Compound	Space group	Functional	Result
rhombohedral Nb2 O6 Sn1	No. 146	r²SCAN	Nb–O nearest-neighbor distance 1.81 Å; Sn–O nearest-neighbor distance 2.18 Å
trigonal In2 N4 Sn1 Sr1	No. 152	r²SCAN	E$_{form}$ -0.24 eV/atom
monoclinic La2 O4	No. 12	r²SCAN	B/G 2.49; v$_{l}$ 5.59 km s⁻¹; transverse wave speed c$_{T}$ 2.86 km s⁻¹; average sound velocity 3.20 km s⁻¹; Debye temperature θ$_{D}$ 385 K; minimum lattice thermal conductivity κ$_{min}$ 1.0 W/(m·K)
Mg2CdO3	P4/nmm	TASK	computed smallest valence-to-conduction band gap at the same k-point 2.888 eV
ScTiS3	C2/m	r²SCAN	mean Bader effective charge Q$_{B}$ of Sc 1.83 e; mean Bader effective charge Q$_{B}$ of Ti 1.76 e; mean Bader effective charge Q$_{B}$ of S -1.20 e
In(101) grown on Sn(101)	-	r²SCAN+rVV10	W$_{sep}$ 1.05 J m⁻²; closest atomic contact across the interface 2.96 Å; contact potential V$_{c}$ -0.140 eV
cubic Ga5 S12 Y3	No. 230	r²SCAN	average Bader volume per Y atom 14.7 Å³; average Bader volume per Ga atom 11.7 Å³; average Bader volume per S atom 26.4 Å³
monoclinic Mn2 Se1 Te3	No. 6	r²SCAN+rVV10	magnetic polarization J 0.49 T; spin polarisation P(E$_{F}$) 65 %